ordered CaTe$_{0.8}$S$_{0.2}$ (Immm), valence-band holes by r²SCAN+SOC => (PF/τ)_max (300 K) 2.8 ×10¹⁰ W/(m K² s), (PF/τ)_max (600 K) 9.3 ×10¹⁰ W/(m K² s), (PF/τ)_max (900 K) 17 ×10¹⁰ W/(m K² s)
Ag$_{3}$In(PO$_{4}$)$_{2}$ (C2/m), valence-band holes by HSE06+SOC => (PF/τ)_max (300 K) 12 ×10¹⁰ W/(m K² s), (PF/τ)_max (600 K) 14 ×10¹⁰ W/(m K² s), (PF/τ)_max (900 K) 12 ×10¹⁰ W/(m K² s)
SrMg(SO$_{4}$)$_{2}$ (R$\bar{3}$), n-type carriers by r²SCAN+SOC => largest ratio of power factor to scattering time at 600 K with a thermopower of at least 100 μV/K in magnitude 8.0 ×10¹⁰ W/(m K² s), largest ratio of power factor to scattering time at 900 K with a thermopower of at least 100 μV/K in magnitude 17 ×10¹⁰ W/(m K² s)
Cu$_{2}$HgSiTe$_{3}$S (Cm), valence-band holes by HSE06+SOC => largest ratio of power factor to scattering time at 300 K with a thermopower of at least 100 μV/K in magnitude 3.2 ×10¹⁰ W/(m K² s), largest ratio of power factor to scattering time at 600 K with a thermopower of at least 100 μV/K in magnitude 25 ×10¹⁰ W/(m K² s)
Sr(AsF$_{6}$)F (P$\bar{1}$), n-type carriers by HSE06+SOC => (PF/τ)_max (300 K) 3.9 ×10¹⁰ W/(m K² s), (PF/τ)_max (600 K) 10 ×10¹⁰ W/(m K² s), (PF/τ)_max (900 K) 16 ×10¹⁰ W/(m K² s)
LiMg$_{2}$RuH$_{7}$ (P6$_{3}$/mmc), n-type carriers by r²SCAN+SOC => (PF/τ)_max (300 K) 12 ×10¹⁰ W/(m K² s), (PF/τ)_max (600 K) 33 ×10¹⁰ W/(m K² s), (PF/τ)_max (900 K) 56 ×10¹⁰ W/(m K² s)
olivine magnesium orthogermanate, valence-band holes by HSE06+SOC => (PF/τ)_max (300 K) 15 ×10¹⁰ W/(m K² s), (PF/τ)_max (600 K) 26 ×10¹⁰ W/(m K² s)
antiferroelectric potassium cyanide, n-type carriers by r²SCAN+SOC => (PF/τ)_max (300 K) 8.1 ×10¹⁰ W/(m K² s), (PF/τ)_max (600 K) 25 ×10¹⁰ W/(m K² s), (PF/τ)_max (900 K) 43 ×10¹⁰ W/(m K² s)
Na$_{6}$Ge$_{2}$S$_{7}$ (C2/c), n-type carriers by r²SCAN+SOC => (PF/τ)_max (300 K) 2.4 ×10¹⁰ W/(m K² s), (PF/τ)_max (600 K) 4.5 ×10¹⁰ W/(m K² s)
chalcopyrite MgSnAs$_{2}$, valence-band holes by HSE06+SOC => (PF/τ)_max (300 K) 7.4 ×10¹⁰ W/(m K² s), (PF/τ)_max (600 K) 27 ×10¹⁰ W/(m K² s), (PF/τ)_max (900 K) 51 ×10¹⁰ W/(m K² s)
LaBi$_{5}$O$_{9}$ (Cm), n-type carriers by HSE06+SOC => (PF/τ)_max (300 K) 6.7 ×10¹⁰ W/(m K² s), (PF/τ)_max (600 K) 14 ×10¹⁰ W/(m K² s), (PF/τ)_max (900 K) 23 ×10¹⁰ W/(m K² s)
KNaTiO$_{3}$ (C2/c), valence-band holes by r²SCAN+SOC => (PF/τ)_max (300 K) 9.1 ×10¹⁰ W/(m K² s), (PF/τ)_max (600 K) 22 ×10¹⁰ W/(m K² s), (PF/τ)_max (900 K) 31 ×10¹⁰ W/(m K² s)
dysprosium oxytelluride (I4/mmm), n-type carriers by DFT-HSE06 => (PF/τ)_max (300 K) 11 ×10¹⁰ W/(m K² s), (PF/τ)_max (600 K) 22 ×10¹⁰ W/(m K² s), (PF/τ)_max (900 K) 32 ×10¹⁰ W/(m K² s)
arsenic triselenide (R$\bar{3}$m), n-type carriers by HSE06+SOC => largest ratio of power factor to scattering time at 300 K with a thermopower of at least 100 μV/K in magnitude 9.7 ×10¹⁰ W/(m K² s), largest ratio of power factor to scattering time at 600 K with a thermopower of at least 100 μV/K in magnitude 29 ×10¹⁰ W/(m K² s)
indium tellurate (P321), n-type carriers by HSE06+SOC => (PF/τ)_max (300 K) 2.1 ×10¹⁰ W/(m K² s), (PF/τ)_max (600 K) 5.7 ×10¹⁰ W/(m K² s), (PF/τ)_max (900 K) 10 ×10¹⁰ W/(m K² s)
Ca$_{2}$LaSbO$_{6}$ (P2$_{1}$/c), valence-band holes by r²SCAN+SOC => (PF/τ)_max (300 K) 12 ×10¹⁰ W/(m K² s), (PF/τ)_max (600 K) 23 ×10¹⁰ W/(m K² s), (PF/τ)_max (900 K) 28 ×10¹⁰ W/(m K² s)
cubic GeTe (Fm-3m), holes by r²SCAN+SOC (remark: The undoped crystal's own electrons and holes change the coefficient by 10 μV/K or more up to 10¹⁸ per cm³ at 300 K, up to 10¹⁹ at 600 K and up to 10²⁰ at 900 K, and the second set's often at heavier doping and lower temperature too. Those values hang on the gap, and on giving electrons and holes the same relaxation time. r2SCAN can close a real gap. HSE06 gives these bands a gap of 0.29 eV) => (PF/τ)_max (300 K) 58 ×10¹⁰ W/(m K² s), (PF/τ)_max (600 K) 160 ×10¹⁰ W/(m K² s), (PF/τ)_max (900 K) 260 ×10¹⁰ W/(m K² s)
2H-molybdenum disulfide, n-type carriers by r²SCAN+SOC (remark: The undoped crystal's own electrons and holes change the coefficient by 10 μV/K or more up to 10¹⁸ per cm³ at 900 K, and the second set's often at heavier doping and lower temperature too. Those values hang on the gap, and on giving electrons and holes the same relaxation time. r2SCAN usually makes a gap too narrow. HSE06 gives these bands a gap of 1.42 eV) => (PF/τ)_max (300 K) 29 ×10¹⁰ W/(m K² s), (PF/τ)_max (600 K) 67 ×10¹⁰ W/(m K² s), (PF/τ)_max (900 K) 90 ×10¹⁰ W/(m K² s)
Ge(SO$_{3}$)$_{2}$ (P2$_{1}$/c), n-type carriers by r²SCAN+SOC => (PF/τ)_max (300 K) 3.4 ×10¹⁰ W/(m K² s), (PF/τ)_max (600 K) 9.4 ×10¹⁰ W/(m K² s), (PF/τ)_max (900 K) 17 ×10¹⁰ W/(m K² s)
CaAu2GeSe4 (I222), holes by HSE06+SOC => (PF/τ)_max (300 K) 3.9 ×10¹⁰ W/(m K² s), (PF/τ)_max (600 K) 9.7 ×10¹⁰ W/(m K² s), (PF/τ)_max (900 K) 16 ×10¹⁰ W/(m K² s)
ordered Ba$_{0.5}$Sr$_{0.5}$TiO$_{3}$ (P4/mmm), valence-band holes by HSE06+SOC => (PF/τ)_max (300 K) 33 ×10¹⁰ W/(m K² s), (PF/τ)_max (600 K) 68 ×10¹⁰ W/(m K² s), (PF/τ)_max (900 K) 92 ×10¹⁰ W/(m K² s)
ScAgGe (P$\bar{6}$2m), valence-band holes by r²SCAN+SOC (remark: The undoped crystal's own electrons and holes change the coefficient by 10 μV/K or more up to 10²⁰ per cm³ at 300 K, up to 10²¹ at 600 K and up to 10²¹ at 900 K, and the second set's often at heavier doping and lower temperature too. Those values, of which some even have their sign reversed, hang on the overlap, and on giving electrons and holes the same relaxation time. r2SCAN can close a real gap. HSE06 gives these bands no gap) => (PF/τ)_max (300 K) 6.4 ×10¹⁰ W/(m K² s), (PF/τ)_max (600 K) 12 ×10¹⁰ W/(m K² s), (PF/τ)_max (900 K) 17 ×10¹⁰ W/(m K² s)
thallium cadmium chloride (Pnma), valence-band holes by HSE06+SOC => (PF/τ)_max (300 K) 8.3 ×10¹⁰ W/(m K² s), (PF/τ)_max (600 K) 16 ×10¹⁰ W/(m K² s), (PF/τ)_max (900 K) 22 ×10¹⁰ W/(m K² s)
C8H8O4Zn (P-1), holes by HSE06+SOC (remark: The holes are so heavy that they may hop rather than move in bands, which the calculation assumes) => (PF/τ)_max (300 K) 5.7 ×10¹⁰ W/(m K² s), (PF/τ)_max (600 K) 6.1 ×10¹⁰ W/(m K² s), (PF/τ)_max (900 K) 5.3 ×10¹⁰ W/(m K² s)